Experiment gives Hf (P63/mmc) at ambient pressure a linear thermal expansion coefficient of 6 10⁻⁶/K (97.0 wt% Hf), a Grüneisen parameter of 1 and a standard entropy of 43.6 J/(mol K) (298 K). Experiment gives Hf (hcp, P63/mmc) at ambient pressure a heat capacity of 6.15 cal/(mol K) (298.15 K). According to PBEsol, hcp Hf (P63/mmc) (at 4.5 GPa) has a lowest zone-centre optic mode frequency (negative when imaginary) of 77.51 1/cm, an orientation-averaged linear thermal expansion coefficient α_L(300 K) of 5.261 ×10⁻⁶ K⁻¹, an average Grüneisen parameter at 300 K of 1.027, a C_P(T = 300 K) of 25.07 J/(mol K) and a S(298.15 K) of 43.96 J/(mol K).